Simulation summary

Calculations on Li2TiF6 (lithium hexafluorotitanate) (P-31m, #162) with HSE yield a unit cell volume (Z = 1) of 92.31 Å³ and a volume per atom of 10.26 Å³.
With PET-OMat-S (machine-learned potential), we obtain for InGa5Sb6 (Pmm2) a unit cell volume (Z = 1) of 372.5 Å³.
Calculations on RuNi2Nb2Ti (I4/mmm, #139) with HSE yield a conventional cell volume (Z = 4) of 340.4 Å³ and a volume per atom of 14.18 Å³.
With r2SCAN+rVV10, we obtain for SnCaTe2 (R-3m, #166) a conventional cell volume (hexagonal axes, 12 atoms) of 389.9 Å³.
With r²SCAN, we obtain for wurtzite magnesium telluride a unit cell volume of 135.3 Å³ and a number of formula units Z of 2.
With r2SCAN+U, we obtain for AlSc2CoCu4F24 (P2/m, #10) a unit cell volume (Z = 1) of 525.1 Å³.
Calculations on LaTaO4 (lanthanum orthotantalate) (I4_1/a, #88) with GGA-PBE yield a conventional cell volume of 346.3 Å³ and a number of atoms in the cell of 24.
Calculations on CaTiBr6 (P312) with rev-vdW-DF2 yield a conventional cell volume of 248.7 Å³, a number of formula units Z of 1 and a volume per atom of 31.09 Å³.